Calculated properties

According to r2SCAN meta-GGA, Ti2Fe2IrPdAl2 (P-4m2) has an E above hull of 46 meV per atom, a cohesion energy of 5.29 eV/atom, a total density of states (TDOS) at EF of 0.34 per eV per atom, a band-structure Sommerfeld coefficient γ_band of 6.40 mJ/(mol K²), a D_calc of 8.61 g/cm³ and a formation enthalpy with spin-orbit coupling of -0.647 eV/atom. At the r2SCAN+rVV10 level, Tl2RhCl6 (R-3) shows an E above hull of 23 meV per atom, a cohesion energy of 3.08 eV/atom, a total density of states (TDOS) at EF of 0.54 per eV per atom, a band-structure Sommerfeld coefficient γ_band of 11.52 mJ/(mol K²), a D_calc of 5.49 g/cm³ and a formation enthalpy with spin-orbit coupling of -0.999 eV/atom. According to r2SCAN meta-GGA, NiRuGe (Cm) has an E above hull of 88 meV per atom, a cohesion energy of 5.08 eV/atom, a total density of states (TDOS) at EF of 0.65 per eV per atom, a band-structure Sommerfeld coefficient γ_band of 4.59 mJ/(mol K²) and a D_calc of 10.08 g/cm³. At the r2SCAN meta-GGA level, Sc3ZrB8 (P6/mmm) shows an E above hull of 4 meV per atom, a cohesion energy of 6.55 eV/atom, a total density of states (TDOS) at EF of 0.24 per eV per atom, a band-structure Sommerfeld coefficient γ_band of 6.7 mJ/(mol K²) and a D_calc of 4.28 g/cm³. According to r2SCAN meta-GGA, La3Y3Au4 (Amm2) has an E above hull of 43 meV per atom, a cohesion energy of 4.52 eV/atom, a total density of states (TDOS) at EF of 0.94 per eV per atom, a band-structure Sommerfeld coefficient γ_band of 22.1 mJ/(mol K²), a D_calc of 8.88 g/cm³ and a formation enthalpy with spin-orbit coupling of -0.761 eV/atom. According to r2SCAN meta-GGA, Y3Au2In3 (P-62m) has an E above hull of 17 meV per atom, a cohesion energy of 4.09 eV/atom, a total density of states (TDOS) at EF of 0.44 per eV per atom, a band-structure Sommerfeld coefficient γ_band of 8.32 mJ/(mol K²), a D_calc of 8.60 g/cm³ and a formation enthalpy with spin-orbit coupling of -0.813 eV/atom. At the r2SCAN meta-GGA level, BaMg3Ag2 (P6/mmm) shows an E above hull of 6 meV per atom, a cohesion energy of 2.35 eV/atom, a total density of states (TDOS) at EF of 0.52 per eV per atom, a band-structure Sommerfeld coefficient γ_band of 7.38 mJ/(mol K²) and a D_calc of 4.62 g/cm³. According to r2SCAN meta-GGA, Y3Pt8In (R3m) has an E above hull of 30 meV per atom, a cohesion energy of 6.05 eV/atom, a total density of states (TDOS) at EF of 0.69 per eV per atom, a band-structure Sommerfeld coefficient γ_band of 19.4 mJ/(mol K²), a D_calc of 14.53 g/cm³ and a formation enthalpy with spin-orbit coupling of -1.015 eV/atom. At the r2SCAN meta-GGA level, Ba3SrZn4 (P4/mmm) shows an E above hull of 38 meV per atom, a cohesion energy of 1.88 eV/atom, a total density of states (TDOS) at EF of 0.70 per eV per atom, a band-structure Sommerfeld coefficient γ_band of 13.28 mJ/(mol K²) and a D_calc of 4.84 g/cm³. According to r2SCAN+rVV10, La6PtS5 (C2/m) has an E above hull of 21 meV per atom, a cohesion energy of 6.15 eV/atom, a total density of states (TDOS) at EF of 0.42 per eV per atom, a band-structure Sommerfeld coefficient γ_band of 11.9 mJ/(mol K²), a D_calc of 6.39 g/cm³ and a formation enthalpy with spin-orbit coupling of -2.236 eV/atom. At the r2SCAN meta-GGA level, VRh2Pt3 (Fddd) shows an E above hull of 55 meV per atom, a cohesion energy of 5.76 eV/atom, a total density of states (TDOS) at EF of 1.05 per eV per atom, a band-structure Sommerfeld coefficient γ_band of 14.82 mJ/(mol K²), a D_calc of 16.19 g/cm³ and a formation enthalpy with spin-orbit coupling of -0.330 eV/atom. According to r2SCAN meta-GGA, RhIrAl2 (P4/mmm) has an E above hull of 0.0 meV per atom, a cohesion energy of 6.04 eV/atom, a total density of states (TDOS) at EF of 0.26 per eV per atom, a band-structure Sommerfeld coefficient γ_band of 2.40 mJ/(mol K²), a D_calc of 10.9 g/cm³ and a formation enthalpy with spin-orbit coupling of -1.089 eV/atom. According to r2SCAN meta-GGA, Ta2NiRh5 (Pbam) has an E above hull of 6 meV per atom, a cohesion energy of 6.57 eV/atom, a total density of states (TDOS) at EF of 0.64 per eV per atom, a band-structure Sommerfeld coefficient γ_band of 12.00 mJ/(mol K²), a D_calc of 13.8 g/cm³ and a formation enthalpy with spin-orbit coupling of -0.597 eV/atom. At the r2SCAN meta-GGA level, MgCu8Zn2 (Immm) shows an E above hull of 95 meV per atom, a cohesion energy of 3.25 eV/atom, a total density of states (TDOS) at EF of 0.28 per eV per atom, a band-structure Sommerfeld coefficient γ_band of 7.3 mJ/(mol K²) and a D_calc of 7.86 g/cm³. At the r2SCAN meta-GGA level, Mg3Pd2AgIn3 (P-62m) shows an E above hull of 36 meV per atom, a cohesion energy of 2.99 eV/atom, a total density of states (TDOS) at EF of 0.31 per eV per atom, a band-structure Sommerfeld coefficient γ_band of 6.57 mJ/(mol K²) and a D_calc of 7.13 g/cm³. According to r2SCAN meta-GGA, Rh3PtGe2 (Pmc21) has an E above hull of 39 meV per atom, a cohesion energy of 5.41 eV/atom, a total density of states (TDOS) at EF of 0.68 per eV per atom, a band-structure Sommerfeld coefficient γ_band of 9.60 mJ/(mol K²), a D_calc of 12.61 g/cm³ and a formation enthalpy with spin-orbit coupling of -0.437 eV/atom.